| formula | space group | theory | result |
|---|---|---|---|
| HfNb4In intermetallic | Cmmm | r²SCAN | unit cell volume (12 atoms) 234.1 Å³ |
| FeZn13 | C2/m | AM05 | unit cell volume (Z = 2) 371.1 Å³ |
| CaLaTc4Si4 | P4/nmm | r²SCAN | unit cell volume 359.0 Å³; number of formula units Z 2 |
| yttrium gallium carbide (Y2GaC) | P63/mmc | r²SCAN | unit cell volume 172.0 Å³; number of formula units Z 2; volume per atom 21.50 Å³ |